[r²SCAN shifted to the HSE06 gap] Ag2BiO3 [Pnn2]: a-axis refractive index at 589 nm = 2.98, refractive index n along [010] at λ = 589 nm = 2.69, refractive index n_c at 589 nm = 3.45
[HSE06] Al4AsNP2 [R3m], on the lattice of Ga4NP2As: theoretical band gap = 0.50 eV
[r2SCAN] Al4MgRh [Pmma]: resistivity × MFP, worst axis = 28.9 ×10⁻¹⁶ Ω m²
[PBEsol+DMFT] SrPd2SnP [I4mm], +1.2% biaxial strain in the (001) plane: largest long-lived d-shell local moment in the paramagnetic state = 0.016 μB, maximum instantaneous local moment of a d shell = 0.675 μB, quasiparticle mass renormalisation = 1.012
[r²SCAN+U] KGe2V3O9 [P63/mmc]: bulk modulus K = 105 GPa
[PET-OMat-S+D3(BJ) (machine-learned potential)] AgHSe [Aem2]: polycrystalline shear modulus in the Voigt-Reuss-Hill approximation = 7.46 GPa, Young's modulus (Voigt–Reuss–Hill average) = 19.63 GPa, Poisson's ratio (Hill) = 0.315
[r²SCAN+rVV10] ZrNCl monolayer supported on Pt(111): unrelaxed work of adhesion = 0.422 J m⁻², interfacial spacing = 3.162 Å, WF of the contact = 5.844 eV, sheet-induced vacuum level shift = -0.661 eV
[r2SCAN] AsIrSb [P21/c]: avg. Bader charge (Ir) = -0.56 e, avg. Bader charge (Sb) = 0.61 e, avg. Bader charge (As) = -0.04 e
[HSE06] Cs3AlP2 [P21/c], (100) surface, ending in Cs over Cs and Cs, from the bulk band edges: CBM depth below vacuum = 0.28 eV
[r2SCAN] In2(HPO3)3 [P63/m], at 300 K: median group velocity of heat-carrying phonons along the direction of lowest thermal conductivity = 1.3 km/s
[r2SCAN] Cr7Te8 [C2/m]: theoretical VBM-to-CBM gap of the insulating spin channel = 0.83 eV
[r²SCAN+rVV10] ordered ZnI1.5Br0.5 [Pmm2]: E_f = -0.75 eV atom⁻¹
[r2SCAN] Ga2NiY3 [Pnma]: N(E_F) = 0.78 per eV per atom
[r²SCAN with HSE06 band edges] As2CaMg2 [P-3m1], missing Mg atom (V_Mg), in the growth that favours it most: defect formation enthalpy with the Fermi energy at midgap = 0.75 eV
[r2SCAN] Al2Mg3Ni3 [R-3m]: E_f = -0.30 eV atom⁻¹
[HSE06] Si, Sn substitutional next to a N substitutional (Sn_Si–N_Si): net magnetic moment of the defect with charge +1 = 0 μB, net magnetic moment of the defect with charge 0 = 1 μB, net magnetic moment of the defect with charge -1 = 0 μB
[r2SCAN] orthorhombic-I O2Zr, neutral missing O atom (V_O), site 8c at 0.0 0.02 0.74, O-rich: formation energy = 6.24 eV
[HSE06 with spin–orbit coupling] ordered CdSiAs0.5P1.5 [C2], electrons: peak τ-scaled power factor σS²/τ at 300 K = 6.6 ×10¹⁰ W/(m K² s), peak τ-scaled power factor σS²/τ at 600 K = 24 ×10¹⁰ W/(m K² s), peak τ-scaled power factor σS²/τ at 900 K = 51 ×10¹⁰ W/(m K² s)
[r2SCAN] Pt3Zr5 [P63/mcm]: CIELAB lightness = 78, CIELAB red-green coordinate a* = -4, colour coordinate b* = 6, CIELAB chroma = 7
[r2SCAN] Ir4MgTi3 [R-3m]: avg. Bader charge (Mg) = 1.62 e, avg. Bader charge (Ti) = 1.59 e, avg. Bader charge (Ir) = -1.59 e
[AMSET (on r²SCAN's bands)] Mg2P2Zn [Ibca], light: 638, lifetime: 1, gap: HSE06, bands: semilocal: electron drift mobility in the PV cell = 131.0 cm²/Vs, hole mobility (μ_h) of the cell's absorber = 36.4 cm²/Vs
[r2SCAN] Ag3MgZn8 [P3m1]: Ag 4d contribution to N(E_F) in states per eV per Ag atom = 0.036, Zn 3d contribution to N(E_F) in states per eV per Zn atom = 0.005
[r²SCAN with HSE06 band edges] 2H-CSi, N replacing C (N_C) (remark: further charges may be stable): donor level (+/0) above E_v = 3.12 eV, donor ionization energy (+/0) = 0.05 eV [experimental value: CSi (4H, P63mc): defect level below the conduction band = 100 meV, or 0.1 eV (for N, donor, level D2); CSi (6H, P63mc): defect level below the conduction band = 125 meV (for N, donor, deeper sites, Hall effect)]
[r²SCAN+rVV10] CsCuO(110) [Cmcm]/CuAlO2(11-20) [P63/mmc]: ideal work of separation (W_sep) = 0.33 J m⁻², shortest interatomic distance across the interface = 3.01 Å, potential step due to the interface dipole = -0.85 eV
[r2SCAN] Rb2TiF6 [P63mc]: energy above hull (E_hull) = 8 meV atom⁻¹, E_coh = 4.80 eV atom⁻¹, density ρ = 3.69 g/cc [experimental value: Rb2TiF6 (P-3m1): density = 3.6 g/cm³]
[rev-vdW-DF2] Nb2S10Sn3 [C2/m], sheet, 1 layer: E_f = -0.65 eV atom⁻¹
[PET-OMAD-S+D3(BJ) (machine-learned potential)] AsCaClMg [R-3m]: elastic modulus C44 = 37.29 GPa, Poisson's ratio (Hill) = 0.271
[r2SCAN] AuMo4V5 [P4/mmm]: elastic tensor component C11 = 369 GPa, elastic tensor component C12 = 143 GPa, elastic tensor component C13 = 145 GPa, elastic tensor component C33 = 326 GPa, elastic tensor component C44 = 55.1 GPa, elastic tensor component C66 = 58.9 GPa
[r2SCAN] BF3Na2O4S [P-1]: elastic tensor component C11 = 57.8 GPa, elastic tensor component C12 = 18.5 GPa, elastic tensor component C13 = 19.6 GPa, elastic tensor component C22 = 75.3 GPa, elastic tensor component C23 = 12.8 GPa, elastic tensor component C33 = 60.1 GPa
[SevenNet-l3i5 (machine-learned potential)] HfNbO6Pb2 [Fm-3m]: polycrystalline longitudinal elastic wave velocity v_l = 5.105 km/s, shear sound speed (polycrystalline) = 2.519 km/s, θ_D^el = 348.2 K
[r²SCAN+rVV10 shifted to the HSE06 gap] Br3O2Rb4 [C2/c]: refractive index in the long-wavelength limit = 1.55, ε_inf = 2.42, real refractive index (589 nm) = 1.57, birefringence Δn at long wavelengths = 0.021, birefringence Δn at 589 nm = 0.024, Abbe number = 39
[M06-SX] Pb3Se5Sn3Te [P3m1]: theoretical band gap = 0.23 eV